Compound & Space group & Case & Method & Remark & Result & experiment \\
\hline
cubic AlP & - & -2% uniaxial strain along [001] & PBEsol & doubtful: the result may have an error that comes from the set-up or the analysis & average electron effective mass 0.34 mₑ & - \\
zirconium tungsten carbide ZrWC & P3m1 & - & PBEsol & - & orientation-averaged ρλ product 31.45 10⁻¹⁶ Ω m²; ab-plane ρ × λ 31.52 10⁻¹⁶ Ω m²; out-of-plane (c-axis) ρλ product 31.29 10⁻¹⁶ Ω m²; Voigt-Reuss-Hill Poisson ratio ν_VRH 0.366; isotropic aggregate V_P 5.342 km s⁻¹; polycrystalline shear wave velocity 2.453 km s⁻¹ & - \\
Cs2HBr & P4/mmm & - & PBE & - & total (electronic + ionic) dielectric constant 22.4 & - \\
AlO(OH) & Cmc21 & - & r2SCAN+rVV10 & - & magnetization M 0.00 Bohr magnetons per atom & - \\
rubidium silver sulfide RbAgS & Cmcm & - & r2SCAN & - & r2SCAN electronic dielectric constant 4.15 & - \\
Ti3Pd3BeSi2 & P-62m & - & r2SCAN & - & atomic volume 14.1 A^3/atom & - \\
wurtzite CuI & P63mc & - & PBEsol & - & second-order elastic constant C13 32.61 GPa; second-order elastic constant C33 86.25 GPa; second-order elastic constant C44 13.69 GPa; Voigt-Reuss-Hill Poisson ratio ν_VRH 0.348; isotropic aggregate V_P 3.428 km s⁻¹; polycrystalline shear wave velocity 1.655 km s⁻¹ & CuI (zincblende, F-43m): longitudinal speed of sound 2.797 km/s (single crystal, 300 K, Hill average of single-crystal constants, ultrasonic pulse) \\
magnesium titanium bromide MgTiBr6 & R-3 & - & r2SCAN+rVV10 & - & crystallographic density D_x 4.33 g/cm3; E_coh per atom 3.35 eV/atom & - \\